Simulation summary

The Zn_Ga defect in Pt₄GaSn intermetallic (P4/mmm) (site fraction 1/4) was studied in hybrid DFT (HSE06), where its average DOS within approximately ±0.4 eV of the Fermi level equals 0.282 states/eV per atom.
Pt₂Ag intermetallic (Cmcm) was studied in rSCAN, where its average DOS within approximately ±0.4 eV of the Fermi level equals 0.938 states/eV per atom.